crystal  space group  system  theory  result
Li3NpV2Se6  P-1  -  HSE06  calculated minimum direct energy gap 1.34 eV
PbYF5  C2/c  -  HSE06  calculated minimum direct energy gap 6.77 eV; calculated band gap with SOC 6.06 eV; calculated SOC-corrected minimum direct gap 6.27 eV
Ce3 S8 Ti1 Tl3  No. 166  -  HSE06  calculated minimum direct energy gap 1.30 eV
triclinic CuWO₄  -  with r2SCAN cell and atomic positions  LC-ωPBE  calculated minimum direct energy gap 8.70 eV
Cl6 Na1 Ni1 Tl1  No. 163  -  HSE06  calculated minimum direct energy gap 3.51 eV; calculated band gap with SOC 3.50 eV
C₃₆H₃₄O₄  No. 2  -  HSE06  calculated minimum direct energy gap 2.17 eV; calculated band gap with SOC 2.05 eV
O6 Rh1 Sr3 Y1  No. 167  -  GW (G0W0@r2SCAN)  calculated minimum direct energy gap 4.31 eV; QP weight at the VBM 0.75; CBM quasiparticle weight Z 0.77; calculated band gap with SOC 4.25 eV; calculated SOC-corrected minimum direct gap 4.30 eV
Cd2 Sb2 Sr1  No. 164  based on the r²SCAN-rVV10 crystal structure  G0W0@r2SCAN  calculated minimum direct energy gap 0.73 eV